Computed values

## dyscrasite (Ag₃Sb) (space group #25)
DFT-PBE results
calculated band gap E_g: 0.00 eV
lab value: Ag3Sb (phase not stated): band gap 0 eV (metallic, no gap)

## HoAgSe2 (space group R-3m)
DFT (r2SCAN) results
remark: 4f levels left out
calculated band gap E_g: 1.88 eV